First-principles data

| formula | symmetry | theory | result |
|---|---|---|---|
| K3CuMo2O8 | C2/c | r2SCAN meta-GGA | volume of the conventional unit cell (Z = 4) 938.6 Å³ |
| tetragonal KAuCl2 | I4/mcm | r²SCAN+rVV10 | volume of the conventional unit cell 425.4 Å³; number of formula units Z 4 |
| monoclinic Cu2Ga2Te3S | C2 | DFT (PBEsol) | volume of the conventional unit cell 390.1 Å³; number of formula units Z 2 |
| trigonal HfSi5C4Ge2 | P3m1 | PET-MAD-S 1.6 (machine-learned potential) | volume of the conventional unit cell 170.4 Å³; number of atoms in the cell 12 |
| rhombohedral Sc3Hf3NbN8 | R-3m | r2SCAN meta-GGA | volume of the conventional unit cell (hexagonal axes, Z = 3) 540.0 Å³ |
| orthorhombic CaVS3 | Pnma | HSEsol | volume of the conventional unit cell 369.4 Å³; number of atoms in the cell 20 |
| orthorhombic Na2CdI4 | Cmmm | DFT (PBEsol) | volume of the conventional unit cell 504.5 Å³; number of atoms in the cell 14 |
| orthorhombic CdZnSSe | Pmn2_1 | r2SCAN meta-GGA | volume of the conventional unit cell 191.9 Å³; number of formula units Z 2 |
| cubic K3SbS4 | I-43m | r²SCAN+rVV10 | volume of the conventional unit cell (Z = 2) 447.8 Å³ |
| CdI2-type MgBr2 | P-3m1 | DFT-LDA | volume of the conventional unit cell 74.85 Å³; number of atoms in the cell 3 |
| PbFe2HfO6 | R32 | PET-OMat-S (machine-learned potential) | volume of the conventional unit cell (hexagonal axes, 30 atoms) 361.2 Å³ |
| tetragonal Cr5B3 | I4/mcm | PET-MAD-S 1.6 (machine-learned potential) | volume of the conventional unit cell (32 atoms) 288.1 Å³ |
| monoclinic RbGa2P5O16 | Pc | r2SCAN meta-GGA | volume of the conventional unit cell (48 atoms) 646.6 Å³ |
| VW2S4 | C2/m | r2SCAN meta-GGA | volume of the conventional unit cell (Z = 2) 231.9 Å³ |
| Cr2O3 | R-3c | MACE-MPA-0 (machine-learned potential) | volume of the conventional unit cell (hexagonal axes) 307.6 Å³; number of formula units Z 6 |
| tetragonal Cu2InGaTe4 | I-4 | DFT (PBEsol) | volume of the conventional unit cell 450.3 Å³; number of formula units Z 2 |